With r2SCAN+rVV10, we obtain for Rb3Ac2PuSe6 (rubidium actinium plutonium selenide) (space group C2/m) an electron effective mass of 26.00 mₑ. With PBEsol+DMFT, we obtain for SrNiZnGe2 (strontium nickel zinc germanide) (space group I4mm) a maximum PM-phase persistent d-shell moment of 0.019 μB, a largest instantaneous d-shell moment m_inst of 0.957 μB and a quasiparticle mass enhancement of 1.078. With r2SCAN meta-GGA, we obtain for YScZr2N4 (space group Imma) a per-atom electron population of the occupied N(2p) states of 4.2 and a centroid of the occupied N 2p PDOS (E_F = 0) of -4.54 eV. With rev-vdW-DF2, we obtain for a two-dimensional structure of In2O (indium(I) oxide) (two layers, turned 180°, In over In) (remark: doubtful) a bilayer E_bind per unit area of 0.382 J/m². Calculations on the Mg-Ni-Zn compound Mg2NiZn (space group Imm2) with r2SCAN meta-GGA yield an unscreened Drude plasma frequency ħω_p of 5.71 eV, a smallest principal value of unscreened ħω_p of 5.38 eV, an energy of the lowest plasmon mode of 12.46 eV, a fraction of incident sunlight absorbed by an opaque specimen of 36 %, a VLT (10 nm film) of 14 % and a hyperbolic window width of 0.00 eV. Calculations on the Ti-V-W compound TiV14W (space group Cmmm) with r2SCAN meta-GGA yield an absolute value of the spin moment μ_S at the Ti site (SOC included) of 0.39 μB and a spin contribution to the total magnetic moment with SOC of 1.51 μB per formula unit. Calculations on V5GaSi2 (space group I4/mcm) with r2SCAN meta-GGA yield a R at λ = 450 nm of 51 %, a R at λ = 550 nm of 52 %, a R at λ = 633 nm of 54 % and a R at λ = 650 nm of 54 %. Calculations on FrAgCu2Se2 (francium silver copper selenide) (space group C2/m) with r2SCAN with spin–orbit coupling yield a valence-band spin splitting of 0.00 meV, a valence-band spin-splitting strength α_v of 0.00 eV Å, a conduction-band spin splitting of 0.00 meV and a coefficient α of the linear-in-k spin splitting in the conduction band of 0.00 eV Å. With DFT (PBEsol), we obtain for BaTiS4 (barium titanium sulfide) (space group C2/c) a lowest optical phonon frequency at Γ (imaginary shown as negative) of 51.27 1/cm. With HSE06 hybrid DFT, we obtain for the (0 1 0) surface plane of Li2Ba2ThS5 (lithium barium thorium sulfide) (space group C2/m) (8.4 Å film) an E_vac − E_CBM of 2.23 eV. Calculations on the Nb-Ni-Au compound NbNiAu (space group C2/m) with r2SCAN meta-GGA yield an absorption cross section per unit volume of a small sphere in water from 400 to 700 nm of 11 μm²/μm³ and an absorption cross section per unit volume of a small sphere in water from 700 to 1350 nm of 4.1 μm²/μm³. With r2SCAN meta-GGA, we obtain for the (1 1 -2) surface plane of BaSF (space group C2/m) (top layer F, then BaS) a shift of the outer F atoms toward the vacuum, relative to the slab midplane of -0.04 Å.